Simulation summary

1. tetragonal MnCo2Pt9 (space group P4/mmm, tetragonal): r2SCAN meta-GGA magnitude of the Co quadrupole coupling constant 2.85 MHz, highest Co NQR frequency 0.611 MHz
2. tetragonal Ti6MoCo (space group I4/mmm, tetragonal): r2SCAN meta-GGA magnitude of the Co quadrupole coupling constant 4.15 MHz, highest Co NQR frequency 0.888 MHz
3. orthorhombic BaAu10Sb (space group Pmmm, orthorhombic): r2SCAN meta-GGA magnitude of the Sb quadrupole coupling constant 211 MHz, highest Sb NQR frequency 61.7 MHz
4. tetragonal Hf2TiAgN (space group P4/mmm, tetragonal): r2SCAN meta-GGA magnitude of the Ti quadrupole coupling constant 49.2 MHz, highest Ti NQR frequency 10.5 MHz, principal EFG component V_zz at the Ag site -2.56 ×10²¹ V/m², asymmetry parameter of the electric field gradient at Ag 0.28, principal EFG component V_zz at the N site -0.89 ×10²¹ V/m², asymmetry parameter of the electric field gradient at N 0.04
5. hexagonal Ba4NiRh2Zn (space group P-6m2, hexagonal): r²SCAN+rVV10 magnitude of the Zn quadrupole coupling constant 24.4 MHz, highest Zn NQR frequency 7.32 MHz
6. triclinic C13H12ClNO3S (space group P-1, triclinic): r²SCAN+rVV10 magnitude of the S quadrupole coupling constant 7.59 MHz, highest S NQR frequency 3.82 MHz, principal EFG component V_zz at the Cl site 34.7 ×10²¹ V/m², asymmetry parameter of the electric field gradient at Cl 0.09, magnitude of the Cl quadrupole coupling constant 68.6 MHz, highest Cl NQR frequency 34.4 MHz
7. orthorhombic Na3SrEu2Bi3 (space group Amm2, orthorhombic): r²SCAN+rVV10 magnitude of the Eu quadrupole coupling constant 202 MHz, highest Eu NQR frequency 60.6 MHz
8. CrB-type SrGe: r2SCAN meta-GGA magnitude of the Ge quadrupole coupling constant 60.2 MHz, highest Ge NQR frequency 9.65 MHz
9. monoclinic TiS2I2 (space group C2/m, monoclinic): r²SCAN+rVV10 magnitude of the I quadrupole coupling constant 502 MHz, highest I NQR frequency 138 MHz
10. NaBaCr2F9 (space group P21/c): r²SCAN+U magnitude of the Ba quadrupole coupling constant 31.8 MHz, highest Ba NQR frequency 16.1 MHz
11. hexagonal Pr5CuBi3 (space group P63/mcm, hexagonal): r²SCAN+rVV10 magnitude of the Bi quadrupole coupling constant 107 MHz, highest Bi NQR frequency 16.6 MHz
12. AlVWO6 (space group P-31c): r²SCAN+U magnitude of the V quadrupole coupling constant 9.76 MHz, highest V NQR frequency 2.09 MHz, principal EFG component V_zz at the W site 13.9 ×10²¹ V/m², asymmetry parameter of the electric field gradient at W 0.00, principal EFG component V_zz at the O site 3.29 ×10²¹ V/m², asymmetry parameter of the electric field gradient at O 0.77
13. tetragonal K3VO4 (space group I-42m, tetragonal): r2SCAN meta-GGA magnitude of the O quadrupole coupling constant 1.08 MHz, highest O NQR frequency 0.306 MHz
14. hexagonal Gd3Mg3CuGa2 (space group P-62m, hexagonal): r2SCAN meta-GGA magnitude of the Mg quadrupole coupling constant 0.257 MHz, highest Mg NQR frequency 0.076 MHz, principal EFG component V_zz at the Cu site 0.51 ×10²¹ V/m², asymmetry parameter of the electric field gradient at Cu 0.71, magnitude of the Cu quadrupole coupling constant 2.72 MHz, highest Cu NQR frequency 1.47 MHz
15. tetragonal ZrCuGe2 (space group P4/nmm, tetragonal): r2SCAN meta-GGA magnitude of the Cu quadrupole coupling constant 5.20 MHz, highest Cu NQR frequency 2.60 MHz
16. tetragonal SrLa2SnN (space group P4/mmm, tetragonal): r²SCAN+rVV10 magnitude of the La quadrupole coupling constant 150 MHz, highest La NQR frequency 32.2 MHz, principal EFG component V_zz at the Sn site 1.91 ×10²¹ V/m², asymmetry parameter of the electric field gradient at Sn 0.00, principal EFG component V_zz at the N site 2.01 ×10²¹ V/m², asymmetry parameter of the electric field gradient at N 0.00